Computed values

compound, space group, theory, result
Ge3Sn3N8, "Pm, #6", optB88-vdW, unit cell volume 210.1 Å³; number of formula units Z 1
CaAlCl5, "C2/c, #15", r²SCAN, unit cell volume 699.5 Å³; number of formula units Z 4; volume per atom 24.98 Å³
InAl3N3As, "R3m, #160", PET-OMat-S (machine-learned potential), "unit cell volume (hexagonal axes, 24 atoms) 349.6 Å³"
Sb3SeS3, "P-1, #2", r2SCAN+rVV10, unit-cell volume 387.1 Å³; number of formula units Z 2
Ba2AcLaO4I2, Cm, MACE-MPA-0 (machine-learned potential), volume of the unit cell 1109 Å³; number of formula units Z 4
Ta2W6CoAl, "P4/mmm, #123", r²SCAN, volume of the conventional unit cell (Z = 1) 157.1 Å³
Cu2In2S3Se, "C2, #5", PET-OMAD-S+D3(BJ) (machine-learned potential), unit-cell volume 333.9 Å³; number of atoms in the cell 16
Ti3CuN, P63/mmc, r²SCAN, volume of the conventional unit cell (10 atoms) 133.1 Å³
chalcopyrite CdSnAs2, -, r2SCAN+rVV10, conventional cell volume 447.4 Å³; number of atoms in the cell 16; volume per atom 27.96 Å³
MgAu2Al, "Fm-3m, #225", AM05, cell volume 264.9 Å³; number of formula units Z 4
TlY2Te4, "R-3m, #166", vdW-DF-cx, cell volume V (hexagonal axes) 697.4 Å³; number of atoms in the cell 21; volume per atom 33.21 Å³
high-temperature V3O5, -, GGA-PBEsol, cell volume (Z = 4) 318.8 Å³; volume per atom 9.962 Å³
Mg8Ni5O16, "Pmmm, #47", HSE, unit cell volume (Z = 1) 281.9 Å³; volume per atom 9.720 Å³
Ag3Co2F7, "P1, #1", r2SCAN+U, unit cell volume (Z = 1) 155.9 Å³
Ca2CuZn, "Amm2, #38", r²SCAN, cell volume V 199.8 Å³; number of atoms in the cell 8; volume per atom 24.98 Å³
LaAuIn5, "P4/mmm, #123", vdW-DF3-opt1, unit cell volume 175.8 Å³; number of atoms in the cell 7